DFT results

Ta3Mo in Immm, No. 71; the Boltzmann equation for a metal (r2SCAN, scaled by Ziman's formula, with PBEsol's spin-orbit correction); ρph(77 K) from Ziman's formula (r2SCAN, with any SOC correction) 2.57 uOhm cm